Computed values

Within r2SCAN, trigonal Na8Pd3As (P3m1, #156) (no spin) is found to have a formation energy from the elements of -0.17 eV/atom.

Within LDA, tetragonal IrCu2Al3 (P4/mmm, #123) is found to have a formation energy from the elements of -0.44 eV/atom.

Within r²SCAN+U+rVV10, MnBr2 (I-42d) is found to have a formation energy from the elements of -1.17 eV/atom. Measurements on MnBr2 (P-3m1) find a formation enthalpy of -92 kcal/mol (298 K, from Mn(s) and liquid Br2, evaluated from literature data).

trigonal TaTi2Si3C6 (P3m1, #156) was studied in PBEsol, where its formation energy from the elements equals -0.11 eV/atom.

tetragonal NH4NiF3 (I4/mcm, #140) was studied in r2SCAN, where its formation energy from the elements equals -1.39 eV/atom.

Li2SO4·H2O (P21) was studied in r2SCAN, where its formation energy from the elements equals -1.75 eV/atom. Measurements on Li2SO4·H2O (P21) find a formation enthalpy of -414.2 kcal/mol for Li2SO4(H2O) (298 K).

Within r²SCAN+U+rVV10, rhombohedral FeMoCl6 (R3, #146) is found to have a formation energy from the elements of -1.19 eV/atom.

monoclinic WBrCl2 (C2/m, #12) was studied in r²SCAN+U+rVV10, where its formation energy from the elements equals -0.94 eV/atom.

Within r2SCAN, FeV2O6 (P42/mnm) is found to have a formation energy from the elements of -2.26 eV/atom. In experiments on FeV2O6 (phase not stated), the formation enthalpy is -1899 kJ/mol (298 K).

Within r2SCAN, orthorhombic LiBO2 (Pca21, #29) is found to have a formation energy from the elements of -2.56 eV/atom. As measured, LiBO2 (P21/c) has a formation enthalpy of -2.674 eV/atom (298 K).

Within r2SCAN, rhombohedral Co8Al (R-3, #148) is found to have a formation energy from the elements of -0.09 eV/atom.

Within r2SCAN, BiAu3S3 (R3c) is found to have a formation energy from the elements of -0.20 eV/atom.

Within r2SCAN, LiRaF3 (Pm-3m) is found to have a formation energy from the elements of -3.73 eV/atom.

Within HSEsol, tetragonal CuInSnSe4 (I-4, #82) is found to have a formation energy from the elements of -0.50 eV/atom.

NiCu2O4 (I41/a) was studied in revPBE (remark: doubtful: it includes the strain energy of another functional's geometry), where its formation energy from the elements equals -0.35 eV/atom.

trigonal MgCdZnTe3 (P3m1, #156) was studied in PET-OMAD-S (machine-learned potential), where its formation energy from the elements equals -0.52 eV/atom.

Within PBEsol, orthorhombic LiMgGe (Pmmn, #59) is found to have a formation energy from the elements of -0.33 eV/atom.

Within r2SCAN, monoclinic Fe4SiP3 (Pm, #6) is found to have a formation energy from the elements of -0.38 eV/atom.

cubic DyMgPd2 (Fm-3m, #225) was studied in r2SCAN, where its formation energy from the elements equals -0.82 eV/atom.

Within r2SCAN, cubic KSrNb2O6 (Fm-3m, #225) is found to have a formation energy from the elements of -2.98 eV/atom.

SrGe4O9 (P321) was studied in HSE06, where its formation energy from the elements equals -1.96 eV/atom.

orthorhombic CsGe2SiP3 (Pmc21, #26) was studied in r²SCAN+rVV10, where its formation energy from the elements equals -0.31 eV/atom.

Within r2SCAN, tetragonal CsBaIF2 (I4mm, #107) is found to have a formation energy from the elements of -3.13 eV/atom.

Ti3O (R-3c) was studied in r2SCAN, where its formation energy from the elements equals -1.51 eV/atom.